Simulation summary

| crystal | symmetry | method | unit cell volume [Å³] | number of atoms in the cell |
|---|---|---|---|---|
| AgGaSeS | No. 24 | LAK | 390.1 | 16 |